Calculated properties

* La2NbVO8 (I-4m2): PBEsol vt (polycrystal) 2.644 km s⁻¹, ΘD (elastic) 355.2 K
* LaPt2P2 (I4/mmm, tetragonal): r²SCAN optical reflectivity R at 450 nm 45 %, optical reflectivity R at 550 nm 46 %, optical reflectivity R at 633 nm 47 %, optical reflectivity R at 650 nm 47 %
* SrRhZn2 (R-3m, rhombohedral): r²SCAN real part of the relative permittivity at 633 nm -7.1, imaginary part of the dielectric constant at a wavelength of 633 nm 17
* Co3Ni12Rh (P4/mmm, tetragonal): r²SCAN shortest Co–Ni bond length 2.45 Å, smallest nickel–nickel separation d_min 2.45 Å, shortest Ni–Rh bond length 2.51 Å